DFT results

r2SCAN run on half-Heusler GdNiBi, at a temperature of 600 K finished: lattice thermal conductivity = 3.8 W/mK, isotope-pure lattice thermal conductivity (LTC) = 3.8 W/mK, phonon thermal conductivity κph in grains of size 100 nm = 3.1 W/mK, thermal diffusivity α (lattice only) = 2.1 mm²/s, CV/V = 1.80 MJ/(m³ K), heat-capacity-weighted mean anharmonic linewidth relative to frequency (%) = 2.1
r2SCAN run on SrSO3 (P21/m), at 300 K finished: lattice thermal conductivity = 2.6 W/mK, isotope-pure lattice thermal conductivity (LTC) = 2.6 W/mK, phonon thermal conductivity κph in grains of size 100 nm = 2.2 W/mK, thermal diffusivity α (lattice only) = 1.2 mm²/s, CV/V = 2.14 MJ/(m³ K), heat-capacity-weighted mean anharmonic linewidth relative to frequency (%) = 2.5
r2SCAN run on MgTiIr2 (Fm-3m), at 600 K finished: lattice thermal conductivity = 16 W/mK, isotope-pure lattice thermal conductivity (LTC) = 16 W/mK, phonon thermal conductivity κph in grains of size 100 nm = 9.8 W/mK, thermal diffusivity α (lattice only) = 5.8 mm²/s, CV/V = 2.77 MJ/(m³ K), heat-capacity-weighted mean anharmonic linewidth relative to frequency (%) = 1.0
r2SCAN run on Na5Tm4Si4O16F (I-4), at a temperature of 300 K finished: lattice thermal conductivity = 2.0 W/mK, isotope-pure lattice thermal conductivity (LTC) = 2.0 W/mK, phonon thermal conductivity κph in grains of size 100 nm = 1.7 W/mK, thermal diffusivity α (lattice only) = 0.74 mm²/s, CV/V = 2.63 MJ/(m³ K), heat-capacity-weighted mean anharmonic linewidth relative to frequency (%) = 3.5
r2SCAN run on BaBi6O4(PO4)4 (P-1), at 300 K finished: lattice thermal conductivity = 0.90 W/mK, isotope-pure lattice thermal conductivity (LTC) = 0.90 W/mK, phonon thermal conductivity κph in grains of size 100 nm = 0.84 W/mK, thermal diffusivity α (lattice only) = 0.42 mm²/s, CV/V = 2.15 MJ/(m³ K), heat-capacity-weighted mean anharmonic linewidth relative to frequency (%) = 5.2
r2SCAN+U run on CaVF4 (C2/c), at 300 K finished: lattice thermal conductivity = 2.9 W/mK, isotope-pure lattice thermal conductivity (LTC) = 2.9 W/mK, phonon thermal conductivity κph in grains of size 100 nm = 2.5 W/mK, thermal diffusivity α (lattice only) = 1.0 mm²/s, CV/V = 2.80 MJ/(m³ K), heat-capacity-weighted mean anharmonic linewidth relative to frequency (%) = 4.5
r2SCAN run on Rb2PdC2 (P-3m1), at a temperature of 300 K finished: lattice thermal conductivity (κl) along [100] = 1.8 W/mK, b-direction phonon thermal conductivity kph = 1.8 W/mK
r2SCAN+rVV10 run on NbOBr2 (C2), at a temperature of 300 K finished: lattice thermal conductivity = 7.9 W/mK, isotope-pure lattice thermal conductivity (LTC) = 7.9 W/mK, phonon thermal conductivity κph in grains of size 100 nm = 6.0 W/mK, thermal diffusivity α (lattice only) = 4.9 mm²/s, CV/V = 1.62 MJ/(m³ K), heat-capacity-weighted mean anharmonic linewidth relative to frequency (%) = 1.8